Formula  Space group  System  Theory  Remark  Result
ordered SrAg$_{3}$Ga$_{0.5}$Al$_{0.5}$  C2/m  -  DFT (r2SCAN)  -  energy above the convex hull 103 meV/atom; atomization energy per atom 2.91 eV/atom; total DOS at the Fermi energy 0.31 per eV per atom; bare electronic specific heat coefficient γ 3.65 mJ/(mol K²); crystallographic density D$_{x}$ 6.42 g/cc
BiAu$_{3}$CaF$_{2}$  P2$_{1}$/m  -  a learned potential, harmonic, at constant volume, without any electrons' part, on a structure that the potential relaxed and DFT didn't  -  MLIP harmonic C$_{V}$(298 K) 163.1 J/(mol K)
MnCr$_{2}$V  Immm  -  DFT (r2SCAN)  -  energy above the convex hull 28 meV/atom; atomization energy per atom 3.80 eV/atom; total DOS at the Fermi energy 0.17 per eV per atom; bare electronic specific heat coefficient γ 1.56 mJ/(mol K²); crystallographic density D$_{x}$ 6.61 g/cc
IrYGe$_{2}$  Immm  -  DFT (r2SCAN)  -  phonon contribution to the entropy (T = 50 K) 14.0 J/(mol K); phonon contribution to the entropy (T = 100 K) 48.4 J/(mol K); phonon contribution to the entropy (T = 200 K) 103.2 J/(mol K); phonon contribution to the entropy (T = 298 K) 140.0 J/(mol K); phonon contribution to the entropy (T = 600 K) 208.0 J/(mol K); phonon contribution to the entropy (T = 1000 K) 258.4 J/(mol K)
YTaGe  P4/nmm  -  r²SCAN, harmonic  -  ω$_{upper}$/ω$_{lower}$ of the lowest phonon gap (r2SCAN, 1 if none) 1; phonon zero-point energy computed with the r2SCAN functional 28.9 meV/atom; phonon entropy at 298 K calculated with r2SCAN 102.3 J/(mol K)
In$_{4}$Y  Imma  -  DFT (r2SCAN)  -  energy above the convex hull 59 meV/atom; atomization energy per atom 3.11 eV/atom; total DOS at the Fermi energy 0.34 per eV per atom; bare electronic specific heat coefficient γ 4.05 mJ/(mol K²); crystallographic density D$_{x}$ 7.27 g/cc
TaFeIr2  I-4m2  -  PBEsol+DMFT  not the ground state  γ 22.092 mJ/(mol K²)
Na3CuO2  Ibam  -  r²SCAN, harmonic  -  ω$_{upper}$/ω$_{lower}$ of the lowest phonon gap (r2SCAN, 1 if none) 1.12; phonon zero-point energy computed with the r2SCAN functional 47.6 meV/atom; phonon entropy at 298 K calculated with r2SCAN 148.8 J/(mol K)
HfH2Te  R3m  -  DFT (r2SCAN)  -  Cv (T = 50 K) 18.8 J/(mol K); Cv (T = 100 K) 37.2 J/(mol K); Cv (T = 200 K) 50.8 J/(mol K); Cv (T = 298 K) 61.2 J/(mol K); Cv (T = 600 K) 82.4 J/(mol K); Cv (T = 1000 K) 92.4 J/(mol K)
Zn$_{5}$Ag  P$\bar{6}$2m  -  DFT (r2SCAN)  -  energy above the convex hull 0.0 meV/atom; atomization energy per atom 1.74 eV/atom; total DOS at the Fermi energy 0.14 per eV per atom; bare electronic specific heat coefficient γ 1.98 mJ/(mol K²); crystallographic density D$_{x}$ 8.30 g/cc
monoclinic MoGd$_{2}$O$_{6}$  -  -  DFT (r2SCAN)  -  equilibrium volume at 300 K 13.38 Å3/atom; density at 300 K 6.98 g/cc; static-lattice bulk modulus 118 GPa; modulus of hydrostatic compression at a temperature of 0 K 114 GPa; modulus of hydrostatic compression at a temperature of 300 K 110 GPa; Cp at 300 K 176.4 J/(mol K)
CoNiS$_{2}$  P$\bar{4}$m2  under uniaxial strain of +1.5% in the [100] direction, other dimensions fixed  PBEsol+DMFT  -  γ 15.352 mJ/(mol K²)
La2Sn3  P-1  -  DFT (r2SCAN)  -  energy above the convex hull 0.0 meV/atom; atomization energy per atom 4.37 eV/atom; total DOS at the Fermi energy 0.43 per eV per atom; bare electronic specific heat coefficient γ 5.10 mJ/(mol K²); crystallographic density D$_{x}$ 6.96 g/cc; formation energy with SOC -0.840 eV/atom
FeHf$_{2}$Si  I$\bar{4}$m2  -  PBEsol+DMFT  -  γ 8.632 mJ/(mol K²)
AuSc$_{2}$YO  P4/mmm  -  DFT (r2SCAN)  -  energy above the convex hull 91 meV/atom; atomization energy per atom 5.36 eV/atom; total DOS at the Fermi energy 0.72 per eV per atom; bare electronic specific heat coefficient γ 8.50 mJ/(mol K²); crystallographic density D$_{x}$ 7.25 g/cc; formation energy with SOC -1.693 eV/atom
Pt$_{4}$Fe$_{3}$Mo  Pmma  -  DFT (r2SCAN)  -  energy above the convex hull 48 meV/atom; atomization energy per atom 5.59 eV/atom; total DOS at the Fermi energy 0.48 per eV per atom; bare electronic specific heat coefficient γ 9.04 mJ/(mol K²); crystallographic density D$_{x}$ 15.19 g/cc; formation energy with SOC -0.285 eV/atom
Ho10Mn13C18  I-43m  -  DFT (r2SCAN)  -  energy above the convex hull 0.0 meV/atom; total DOS at the Fermi energy 0.11 per eV per atom; bare electronic specific heat coefficient γ 10.7 mJ/(mol K²); crystallographic density D$_{x}$ 8.30 g/cc; total magnetization excluding 4f moments 5.09 μB per formula unit
Sc$_{2}$H$_{3}$P$_{3}$O$_{9}$  P6$_{3}$/m  -  DFT (r2SCAN)  -  phonon contribution to the entropy (T = 50 K) 24 J/(mol K); phonon contribution to the entropy (T = 100 K) 76 J/(mol K); phonon contribution to the entropy (T = 200 K) 178 J/(mol K); phonon contribution to the entropy (T = 298 K) 265 J/(mol K); phonon contribution to the entropy (T = 600 K) 471 J/(mol K); phonon contribution to the entropy (T = 1000 K) 656 J/(mol K)
In$_{7}$Cu$_{2}$Sr$_{3}$  R$\bar{3}$m  -  DFT (r2SCAN)  -  energy above the convex hull 95 meV/atom; atomization energy per atom 2.88 eV/atom; total DOS at the Fermi energy 0.41 per eV per atom; bare electronic specific heat coefficient γ 11.5 mJ/(mol K²); crystallographic density D$_{x}$ 6.48 g/cc
CaV2Ga4  I4/mmm  (101) surface, 4.0 Å film  PBEsol+DMFT  -  γ 19.474 mJ/(mol K²)
ordered VSe$_{0.75}$S$_{1.25}$  Cm  -  PBEsol+DMFT  -  γ 9.255 mJ/(mol K²)
AlZn$_{14}$Ag  Amm2  -  DFT (r2SCAN)  -  energy above the convex hull 28 meV/atom; atomization energy per atom 1.68 eV/atom; total DOS at the Fermi energy 0.21 per eV per atom; bare electronic specific heat coefficient γ 7.7 mJ/(mol K²); crystallographic density D$_{x}$ 7.37 g/cc
ZnRh$_{2}$La$_{2}$(001) surface  C2/c  film thickness 3.8 Å  PBEsol+DMFT  -  γ 8.020 mJ/(mol K²)
TaTi$_{2}$Mg$_{3}$N$_{6}$  C2/m  -  DFT (r2SCAN)  -  energy above the convex hull 19 meV/atom; atomization energy per atom 5.76 eV/atom; total DOS at the Fermi energy 0.21 per eV per atom; bare electronic specific heat coefficient γ 6.0 mJ/(mol K²); crystallographic density D$_{x}$ 6.00 g/cc; formation energy with SOC -1.491 eV/atom